Simulation summary

Y5Si3 (space group I4/mcm) by r²SCAN => interstitial electron count per f.u. 0.09
Y5Rh2In intermetallic (space group I4/mcm) by r²SCAN => interstitial electron count per f.u. 0.04
Sr4BiSe2 (space group Cmcm) by r2SCAN+rVV10 => interstitial electron count per f.u. 0.33
BaEu (space group P4/nmm) by r²SCAN => interstitial electron count per f.u. 0.03
Sr6Ni2Ag intermetallic (space group Immm) by r²SCAN => interstitial electron count per f.u. 0.56
Hf2Ti3Sn intermetallic (space group Fmmm) by r²SCAN => interstitial electron count per f.u. 0.07
Sc5Ni3 intermetallic (space group P6_3/mcm) by r²SCAN => interstitial electron count per f.u. 0.28
Mg5Pd intermetallic (space group P-62m) by r²SCAN => interstitial electron count per f.u. 2.12
Dy3Ni6Ga2 intermetallic (space group Im-3m) by r²SCAN => interstitial electron count per f.u. 0.04
yttrium indium oxide (Y3InO) (space group P6_3/mmc) by r²SCAN => interstitial electron count per f.u. 0.06
ThZr2Sn intermetallic (space group Cmcm) by r²SCAN => interstitial electron count per f.u. 0.17
Sr12Pd6Bi (space group Im-3) by r²SCAN => interstitial electron count per f.u. 0.88
cesium oxide (Cs3O) (space group P6_3/mcm) by r2SCAN+rVV10 => interstitial electron count per f.u. 0.12
Hf3TiCu2 intermetallic (space group P4mm) by r²SCAN => interstitial electron count per f.u. 0.25
Y4IrIn intermetallic (space group F-43m) by r²SCAN => interstitial electron count per f.u. 0.09
Mg14ZrGa intermetallic (space group Amm2) by r²SCAN => interstitial electron count per f.u. 0.89
Y12Co6Sn (space group Im-3) by r²SCAN => interstitial electron count per f.u. 1.43
yttrium gold sulfide (Y4AuS2) (space group Cmcm) by r²SCAN => interstitial electron count per f.u. 0.16